Calculated properties

We ran PET-OMat-S (machine-learned potential) on LuCrB4 (Cmmm) (remark: without LO-TO splitting) and found that its top optical phonon is 954 cm⁻¹. When LaCoB3O7 (Cmme) is calculated with r2SCAN+U (remark: without LO-TO splitting), the top optical phonon is 1154 cm⁻¹. We ran HSE06 on Ti3Co2Al3 (P-62m) (remark: without LO-TO splitting) and found that its top optical phonon is 375 cm⁻¹. When Zn2CoWO6 (R3) is calculated with r2SCAN+U (remark: without LO-TO splitting), the top optical phonon is 819 cm⁻¹.